First-principles data

Crystal & Symmetry & System & Theory & Result \\
\hline
tetragonal Cs₂K₂OAt₂ & I4/mmm, No. 139 & - & HSE06 hybrid DFT & calculated band gap 2.3 eV \\
monoclinic K₃Al₂As₃ & P2₁/m, No. 11 & Al self-interstitial (Alᵢ) & r2SCAN+rVV10 with HSE06 band edges & transition level above valence band (0/-1) 1.59 eV \\
rhombohedral La₃RuIn & R3c, No. 161 & Ag replacing In (AgIn), 1 out of 6 & PET-OMat-S (machine-learned potential) & substitution energy 0.7 eV \\
Sc2NiZn & P4/mmm & - & r2SCAN meta-GGA & mean Bader basin volume (Sc) 11.5 Å³; mean Bader basin volume (Ni) 22.7 Å³; mean Bader basin volume (Zn) 22.1 Å³ \\